## silver palladium gold oxide AgPdAuO4 (space group Imma)
DFT-r2SCAN results
calculated band gap: 0.19 eV

## P-4m2 AlInAs2(001) [zincblende (100)] on F-43m CdS(100), fit 2
r2SCAN+rVV10 results
remark: not checked against measurements
ΔE_v (AlInAs2 relative to CdS): 0.88 eV
ΔE_c (AlInAs2 relative to CdS): 0.49 eV

## lanthanum bismuth sulfide LaBi3S6 (space group P21/m)
r2SCAN+rVV10 results
energy above the ground-state hull: 3 meV per atom
E_coh: 4.01 eV atom⁻¹
ρ: 6.13 g/cc
formation energy with SOC: -0.880 eV atom⁻¹

## F2K2O5P2 (space group C2/c)
DFT-HSE06 results
electronic contribution to the dielectric constant: 2.06
optical refractive index: 1.44
optical anisotropy Δn: 0.034
reflectance R (hν < E_g): 0.032
optical polarizability: 10.7 Å³ per formula unit